Computed values

Q: What does GGA-PBEsol give for Mg2SnSiN4 (I-4, no. 82) (-1% uniaxial strain along [001])?
A: The static dielectric constant ε0 is 9.